DFT results

Ga$_{2}$AsP(112) [zincblende (110)]/Si$_{3}$Ge(112) [diamond structure (110)] was studied in r2SCAN+rVV10 with dielectric-dependent hybrid r2SCAN band edges (remark: not checked against measurements), where its VBO (Ga$_{2}$AsP relative to Si$_{3}$Ge) equals -0.38 eV and its CBO (Ga$_{2}$AsP relative to Si$_{3}$Ge) equals 0.66 eV.

MgAs$_{4}$(101)/SrTiO$_{3}$(100) was studied in r2SCAN+rVV10 with HSE06 band edges, where its VBO (MgAs$_{4}$ relative to SrTiO$_{3}$) equals 2.71 eV and its CBO (MgAs$_{4}$ relative to SrTiO$_{3}$) equals 0.776 eV.

Within r2SCAN+rVV10 with HSE06 band edges, P42/mnm MgF2(100) on Pnma SnSe(100) is found to have a VBO (MgF$_{2}$ relative to SnSe) of -6.94 eV and a CBO (MgF$_{2}$ relative to SnSe) of 1.71 eV.

Within r2SCAN+rVV10 with HSE06 band edges, R-3 NiTiO3(0001) on F-43m ZnTe(111)B is found to have a VBO (NiTiO$_{3}$ relative to ZnTe) of -1.83 eV and a CBO (NiTiO$_{3}$ relative to ZnTe) of 0.30 eV.

ZnGa$_{2}$S$_{4}$(100)/AlSb(110) was studied in r2SCAN+rVV10 with HSE06 band edges, where its VBO (ZnGa$_{2}$S$_{4}$ relative to AlSb) equals -1.33 eV and its CBO (ZnGa$_{2}$S$_{4}$ relative to AlSb) equals 0.69 eV.

Within r2SCAN+rVV10 with HSE06 band edges, Ge$_{2}$Sb$_{2}$Te$_{5}$(0001)/BeSe(110) is found to have a VBO (Ge$_{2}$Sb$_{2}$Te$_{5}$ relative to BeSe) of 1.76 eV and a CBO (Ge$_{2}$Sb$_{2}$Te$_{5}$ relative to BeSe) of -1.24 eV.

GaAs(110)/AlGa$_{3}$N$_{4}$(010) [wurtzite (11-20)] was studied in r2SCAN+rVV10 with HSE06 band edges, where its VBO (GaAs relative to AlGa$_{3}$N$_{4}$) equals 1.53 eV and its CBO (GaAs relative to AlGa$_{3}$N$_{4}$) equals -0.89 eV.

Within r2SCAN+rVV10 with HSE06 band edges, AlInAs$_{2}$(112) [zincblende (110)]/InGaAs$_{2}$(112) [zincblende (110)], coincidence cell 2 (remark: not checked against measurements) is found to have a VBO (AlInAs$_{2}$ relative to InGaAs$_{2}$) of -0.29 eV and a CBO (AlInAs$_{2}$ relative to InGaAs$_{2}$) of 0.55 eV.

P4/nmm BiOI(001) on I-4 Cu2ZnSnS4(001), fit 2 was studied in r2SCAN+rVV10 with HSE06 band edges, where its VBO (BiOI relative to Cu$_{2}$ZnSnS$_{4}$) equals -1.92 eV and its CBO (BiOI relative to Cu$_{2}$ZnSnS$_{4}$) equals -1.24 eV.

Within r2SCAN+rVV10 with HSE06 band edges, Cu$_{2}$CdSiS$_{4}$(010)/ε-GaSe(0001) is found to have a VBO (Cu$_{2}$CdSiS$_{4}$ relative to GaSe) of -0.286 eV and a CBO (Cu$_{2}$CdSiS$_{4}$ relative to GaSe) of 0.291 eV.

Within r2SCAN+rVV10 with HSE06 band edges, ScAl$_{3}$N$_{4}$(010) [wurtzite (11-20)]/monoclinic HfZrO$_{4}$(10$\bar{2}$) [ferroelectric hafnia (210)] is found to have a VBO (ScAl$_{3}$N$_{4}$ relative to HfZrO$_{4}$) of 1.39 eV and a CBO (ScAl$_{3}$N$_{4}$ relative to HfZrO$_{4}$) of 0.71 eV.

Within r2SCAN+rVV10 with HSE06 band edges, I41/amd GdVO4(100) on P63/mmc MoTe2(0001) (remark: 4f levels left out) is found to have a VBO (GdVO$_{4}$ relative to MoTe$_{2}$) of -3.45 eV and a CBO (GdVO$_{4}$ relative to MoTe$_{2}$) of -0.195 eV.

Within r2SCAN+rVV10, AlAs(100)/MgGeP$_{2}$(001), coincidence cell 2 (remark: not checked against measurements) is found to have a VBO (AlAs relative to MgGeP$_{2}$) of 0.08 eV and a CBO (AlAs relative to MgGeP$_{2}$) of 0.07 eV.

Within r2SCAN+rVV10 with HSE06 band edges, AlGaN$_{2}$(100) [wurtzite (11-20)]/HfSiO$_{4}$(110) is found to have a VBO (AlGaN$_{2}$ relative to HfSiO$_{4}$) of 2.24 eV and a CBO (AlGaN$_{2}$ relative to HfSiO$_{4}$) of -0.66 eV.

Pm-3m PbTiO3(100) on P4/nmm NdOCl(001) was studied in r2SCAN+rVV10 with HSE06 band edges (remark: 4f levels left out), where its VBO (PbTiO$_{3}$ relative to NdOCl) equals 2.61 eV and its CBO (PbTiO$_{3}$ relative to NdOCl) equals -0.63 eV.

Within r2SCAN+rVV10 with HSE06 band edges, TeO$_{2}$(110)/CaI$_{2}$(0001) is found to have a VBO (TeO$_{2}$ relative to CaI$_{2}$) of -0.20 eV and a CBO (TeO$_{2}$ relative to CaI$_{2}$) of -0.35 eV.